compound & space group & method & result \\
\hline
WNi3Cu2 & P4/mmm & PBEsol & unit cell volume 69.33 Å³; number of formula units Z 1; volume per atom 11.56 Å³ \\
Mn4PbSrO6 & Cmmm & PBE & cell volume V (24 atoms) 356.9 Å³ \\
Nb2TaC2 & Immm & SOGGA & unit-cell volume (Z = 2) 127.1 Å³ \\
BeMgSe2 & I-42d & r2SCAN+rVV10 & cell volume V (Z = 4) 338.2 Å³ \\
SnCaF6 & R-3 & r2SCAN+rVV10 & cell volume (hexagonal axes) 358.8 Å³; number of formula units Z 3 \\
IrMoSi & Pnma & PET-OMat-S (machine-learned potential) & volume of the conventional unit cell 172.0 Å³; number of formula units Z 4 \\
Zn2TiZr2 & Cmmm & r2SCAN & cell volume V 188.1 Å³; number of atoms in the cell 10; volume per atom 18.81 Å³ \\
GaCuSi2 & P3m1 & r2SCAN & cell volume 1409 Å³; number of atoms in the cell 80 \\
MoW2Ta & P2/m & r2SCAN & unit cell volume (4 atoms) 64.76 Å³; volume per atom 16.19 Å³ \\
V2TaC2 & Cmcm & r2SCAN & volume of the unit cell 216.2 Å³; number of atoms in the cell 20 \\
ZnGe2S3 & P3m1 & r2SCAN+rVV10 & conventional cell volume 124.6 Å³; number of formula units Z 1; volume per atom 20.76 Å³ \\
K2OsO2Br2Cl2 & Fmmm & LDA & unit cell volume (36 atoms) 803.1 Å³ \\